formula, space group, method, ε_inf, refractive index (RI), linear birefringence, reflectance in the transparent region below the gap, electronic polarizability volume [Å³ per formula unit]
Na2C2O4N8·3H2O, C2, HSE, 2.77, 1.66, 0.616, 0.062, 22.9
AlMnBa₂S₅, Cmc2₁, HSE, 6.00, 2.45, 0.316, 0.177, 32.6